DFT results

rhombohedral Mg2In3CrS8 in R-3m; r2SCAN; volume: 21.6 Å³ per atom
cubic BaCa3Au in Pm-3m; r2SCAN; volume: 41.1 Å³ per atom
SnS2O6 in P-3m1; LDA; volume: 14.2 Å³ per atom
monoclinic Hf2S2SeTe in Cm, at 4 GPa; rev-vdW-DF2; volume: 22.7 Å³ per atom
SnGe4C in Cm, -1% uniaxial strain along [001]; PET-OMAD-S (machine-learned potential); volume: 20.0 Å³ per atom
orthorhombic Sr5As4 in Cmce; r2SCAN+rVV10; volume: 29.6 Å³ per atom
trigonal Hf2ZrNi9 in P-3m1; PBEsol; volume: 12.5 Å³ per atom
Ti2BTe in R-3m; SOGGA; volume: 15.6 Å³ per atom
tetragonal Mn15Co4Ga in P4/mmm; r2SCAN; volume: 13.3 Å³ per atom
monoclinic ScFe2Pd8 in C2/m; r2SCAN; volume: 14.9 Å³ per atom
Sc2WRh5B2 in P4/mbm; r2SCAN; volume: 13.6 Å³ per atom
monoclinic Au5Ag in P2/m; PBEsol; volume: 16.9 Å³ per atom